LDA run on MgZn₂SeTe₂ in P3m1 finished: lowest optical phonon at the zone centre (negative if imaginary) = 36.43 cm⁻¹
MACE-MPA-0 (machine-learned potential) run on Ti₄Zn in I4/mmm, -2.4% biaxial strain in the (100) plane finished: lowest optical phonon at the zone centre (negative if imaginary) = 113.8 cm⁻¹
PET-OMAD-S (machine-learned potential) run on Sc₆AlN₇ in Immm finished: lowest optical phonon at the zone centre (negative if imaginary) = 75.32 cm⁻¹
PET-OMat-S (machine-learned potential) run on HfTaInAl in P4mm finished: lowest optical phonon at the zone centre (negative if imaginary) = 79.25 cm⁻¹
PBEsol run on MgHfSiO₅ in Cc, at 4 GPa finished: lowest optical phonon at the zone centre (negative if imaginary) = 68.81 cm⁻¹, mean electronic relative permittivity = 3.451, long-wavelength refractive index (mean over directions) = 1.858
HSE06+D3 run on 1T-PtS₂, +3% biaxial strain in the (10-10) plane finished: lowest optical phonon at the zone centre (negative if imaginary) = 313.9 cm⁻¹
HSE06 run on Sc₄AuCu₂Ga in R-3m finished: lowest optical phonon at the zone centre (negative if imaginary) = 54.47 cm⁻¹
CHGNet 0.3.0 (machine-learned potential) run on AlB2-type TiB2 in P6/mmm, -2.25% uniaxial strain along [11-20] finished: lowest optical phonon at the zone centre (negative if imaginary) = 215.3 cm⁻¹
HSE06 run on Sc₃Mn₂Pd in P4/mmm finished: lowest optical phonon at the zone centre (negative if imaginary) = 92.23 cm⁻¹
r2SCAN run on TaZrMo4 in F-43m finished: lowest optical phonon at the zone centre (negative if imaginary) = 130.0 cm⁻¹
PBEsol run on Ga₄AlP₄As in Imm2, +0.8% biaxial strain in the (010) plane finished: lowest optical phonon at the zone centre (negative if imaginary) = 67.13 cm⁻¹
HSE06 run on CMn2 in P-3m1 finished: lowest optical phonon at the zone centre (negative if imaginary) = 206.9 cm⁻¹
SevenNet-l3i5 (machine-learned potential) run on MgHfN2 in R-3m, at 2.5 GPa finished: lowest optical phonon at the zone centre (negative if imaginary) = 163.9 cm⁻¹
PET-OMat-S (machine-learned potential) run on Ca₄Au₄Bi₃As in Imm2 finished: lowest optical phonon at the zone centre (negative if imaginary) = -38.93 cm⁻¹
PBEsol run on ZrRu₃Ge₂Si₂ in Pm finished: lowest optical phonon at the zone centre (negative if imaginary) = 78.62 cm⁻¹
PET-MAD-S 1.6 (machine-learned potential) run on MgZrZn in P4/nmm, +1.2% biaxial strain in the (001) plane (remark: doubtful: it relaxed to a cell whose proportions differ from the given one's by over 8%) finished: lowest optical phonon at the zone centre (negative if imaginary) = 85.29 cm⁻¹
r2SCAN run on Sc₂MnNbO₇ in Cm finished: lowest optical phonon at the zone centre (negative if imaginary) = 90.22 cm⁻¹
LDA run on Ag4SnSb in P4/mmm finished: lowest optical phonon at the zone centre (negative if imaginary) = 53.72 cm⁻¹
rev-vdW-DF2 run on α-FeSi₂, -0.8% biaxial strain in the (001) plane finished: lowest optical phonon at the zone centre (negative if imaginary) = 223.8 cm⁻¹
PET-OMat-S (machine-learned potential) run on Nb₃Ni₂ in I4/mmm finished: lowest optical phonon at the zone centre (negative if imaginary) = 93.29 cm⁻¹
PBEsol run on Ag₄Bi in C2/m finished: lowest optical phonon at the zone centre (negative if imaginary) = 63.24 cm⁻¹
MACE-MPA-0+D3(BJ) (machine-learned potential) run on wolframite-type NiMoO₄ (remark: not the ground state) finished: lowest optical phonon at the zone centre (negative if imaginary) = 103.0 cm⁻¹
PET-OMAD-S (machine-learned potential) run on CdHgZn₂Se₄ in P-42m finished: lowest optical phonon at the zone centre (negative if imaginary) = 32.13 cm⁻¹
PBEsol run on Rb2Li2PtO4 in C2/m, on the lattice of K2Li2PtO4 finished: lowest optical phonon at the zone centre (negative if imaginary) = 78.27 cm⁻¹, mean electronic relative permittivity = 4.727, long-wavelength refractive index (mean over directions) = 2.174
PBEsol+D3 run on BiAlF₆ in R-3, at 12 GPa finished: lowest optical phonon at the zone centre (negative if imaginary) = 89.76 cm⁻¹
HSE06 run on Nb₂Ta in C2/m, +1% uniaxial strain along [100] finished: lowest optical phonon at the zone centre (negative if imaginary) = 137.8 cm⁻¹
PET-MAD-S 1.6 (machine-learned potential) run on chalcopyrite BeGeN₂ finished: lowest optical phonon at the zone centre (negative if imaginary) = 266.2 cm⁻¹, mean lattice thermal conductivity at 300 K = 77.55 W/(m K), lattice thermal conductivity across the c axis at 300 K = 75.70 W/(m K), lattice thermal conductivity along the c axis at 300 K = 81.25 W/(m K), mean lattice thermal conductivity at 300 K with a single isotope of each element = 93.86 W/(m K)
HSE06+D3(BJ) run on ZrMoS₄ in Cm finished: lowest optical phonon at the zone centre (negative if imaginary) = 113.4 cm⁻¹
HISS run on LaGa2 in P6/mmm, +2% uniaxial strain along [1-100], other dimensions held finished: lowest optical phonon at the zone centre (negative if imaginary) = 69.75 cm⁻¹
r2SCAN+rVV10 run on HfVS2Se2 in C2/m finished: lowest optical phonon at the zone centre (negative if imaginary) = 75.27 cm⁻¹
PBEsol run on Y2Se3 in C2/c finished: lowest optical phonon at the zone centre (negative if imaginary) = 54.51 cm⁻¹, mean lattice thermal conductivity at 300 K = 3.307 W/(m K), mean lattice thermal conductivity at 300 K with a single isotope of each element = 3.358 W/(m K)
r2SCAN run on orthorhombic CaGeO₃ perovskite, +1% uniaxial strain along [001] finished: lowest optical phonon at the zone centre (negative if imaginary) = 147.5 cm⁻¹, mean electronic relative permittivity = 4.091, long-wavelength refractive index (mean over directions) = 2.023